At the rev-vdW-DF2 level, AuTe2Br [Cmcm, No. 63] shows a calculated density of 7.71 g/cm3, a signed distance to the hull of all other phases (positive above) of -38 meV atom⁻¹ and a total DOS at the Fermi energy of 0.10 per eV per atom.
According to r²SCAN+rVV10, Ta2NiSe [P4/nmm] has a calculated density of 12.30 g/cm3, a cohesive energy of the solid of 6.45 eV per atom and a total DOS at the Fermi energy of 0.78 per eV per atom.
According to r2SCAN, La3CuHfS7 [P63, No. 173] has a calculated density of 5.07 g/cm3, a signed distance to the hull of all other phases (positive above) of 127 meV atom⁻¹, a cohesive energy of the solid of 5.52 eV per atom and a total DOS at the Fermi energy of 0.41 per eV per atom.
At the r2SCAN level, NaSr2Fe2O6 [I4/mmm] shows a calculated density of 4.85 g/cm3, a cohesive energy of the solid of 5.02 eV per atom and a total DOS at the Fermi energy of 0.07 per eV per atom.